Calculations on SiGe₂ [#20] with r2SCAN yield a unit cell volume (Z = 8) of 479.2 Å³.
With LDA, we obtain for MgTi₂B₆ [#191] a volume of the conventional unit cell (9 atoms) of 75.92 Å³ and a volume per atom of 8.436 Å³.
With r2SCAN, we obtain for In₃PAs₂ [#119] a unit cell volume of 330.6 Å³ and a number of atoms in the cell of 12.
With PBEsol, we obtain for VMnIrNi [#47] (remark: doubtful) a conventional cell volume (Z = 1) of 48.10 Å³ and a volume per atom of 12.03 Å³.
With rigid-ion Morse (force field), we obtain for TiSnO₄ [#186] a unit-cell volume of 312.2 Å³ and a number of formula units Z of 2.
With r2SCAN, we obtain for TlScW₂O₈ [#15] a volume of the conventional unit cell of 606.2 Å³ and a number of atoms in the cell of 48.
Calculations on Mn₃Ge [#225] with PBEsol (remark: doubtful) yield a conventional cell volume of 182.3 Å³, a number of atoms in the cell of 16 and a volume per atom of 11.39 Å³.
With PBEsol, we obtain for Cd2HgSSe2 [Cmc21] a unit cell volume of 652.0 Å³, a number of atoms in the cell of 24 and a volume per atom of 27.16 Å³.
With rVV10, we obtain for Ti₂Re₂S₇Te [#6] a unit cell volume of 236.0 Å³ and a number of atoms in the cell of 12.
Calculations on KAsO2 [R-3m] with MACE-MPA-0 (machine-learned potential) yield a cell volume (hexagonal axes) of 176.4 Å³, a number of formula units Z of 3 and a volume per atom of 14.70 Å³.
With r2SCAN+U, we obtain for RbVTcO5 [C2/c] a unit-cell volume (Z = 4) of 457.6 Å³.
With r2SCAN+rVV10, we obtain for ScZr₄Mg [#65] a volume of the unit cell (12 atoms) of 277.8 Å³ and a volume per atom of 23.15 Å³.